Simulation summary

1. NaLi2Rh3O6 (R-3): HSE cell volume V (hexagonal axes, Z = 3) 365.3 Å³
2. InGaSb2 (P3m1, trigonal): MS2 cell volume V (4 atoms) 125.7 Å³, volume per atom 31.43 Å³
3. CuCdO2 (P21/m): r²SCAN cell volume V 101.3 Å³, number of atoms in the cell 8, volume per atom 12.66 Å³
4. Ga5P2As3 (Imm2, orthorhombic): GGA-PBEsol cell volume V 431.7 Å³, number of formula units Z 2, volume per atom 21.59 Å³
5. AgTaF8 (Pbcn, orthorhombic): r2SCAN+rVV10 cell volume V (Z = 4) 516.4 Å³
6. FeI3 (P63/mcm, hexagonal): r2SCAN+rVV10 cell volume V 277.9 Å³, number of formula units Z 2
7. Ba2NiGe (R3m, rhombohedral): GGA-PBEsol cell volume V (hexagonal axes, Z = 3) 412.0 Å³, volume per atom 34.34 Å³
8. Zn8SnGe3O16 (Cm, monoclinic): HSE cell volume V 608.8 Å³, number of formula units Z 2
9. LiSmS2 (Fd-3m, cubic): MACE-MPA-0 (machine-learned potential) cell volume V 1398 Å³, number of atoms in the cell 64
10. LaPdGa3 (I4mm, tetragonal): MACE-MPA-0 (machine-learned potential) cell volume V (Z = 2) 205.4 Å³
11. La2Zn3P4 (P21/m, monoclinic): r2SCAN+rVV10 cell volume V (Z = 2) 379.6 Å³, volume per atom 21.09 Å³
12. InGa2Sb3 (Imm2): r²SCAN cell volume V (12 atoms) 370.6 Å³
13. LiTaIrGa (F-43m, cubic): GGA-PBEsol cell volume V (16 atoms) 226.3 Å³, volume per atom 14.14 Å³
14. VTaSi (I4/mmm, tetragonal): GGA-PBEsol cell volume V 183.3 Å³, number of formula units Z 4
15. Hg2AgF3 (P-3m1, trigonal): SevenNet-0 (machine-learned potential) cell volume V (6 atoms) 96.17 Å³, volume per atom 16.03 Å³
16. Ag2Ta2O7 (Fd-3m, cubic): r²SCAN cell volume V (Z = 8) 1124 Å³
17. TlP6Cl (Pc): r2SCAN+rVV10 cell volume V (16 atoms) 376.8 Å³
18. Ni4Au (C2/m): HSE cell volume V (10 atoms) 129.9 Å³
19. Sc3SnO (Pm-3m, cubic): MACE-MPA-0 (machine-learned potential) cell volume V (5 atoms) 90.94 Å³
20. NiAlSn (F-43m, cubic): PET-OMat-S (machine-learned potential) cell volume V (12 atoms) 210.0 Å³
21. BaSrHfNbO6 (F-43m, cubic): GGA-PBEsol cell volume V (40 atoms) 546.9 Å³
22. TlO(OH) (Pmn21, orthorhombic): r²SCAN cell volume V (Z = 2) 90.40 Å³
23. Ba2La2NaAgS6 (Amm2, orthorhombic): HSE cell volume V (Z = 2) 645.6 Å³, volume per atom 26.90 Å³
24. cubic perovskite RbPbI3: PET-MAD-S 1.6 (machine-learned potential) cell volume V 252.7 Å³, number of atoms in the cell 5, volume per atom 50.55 Å³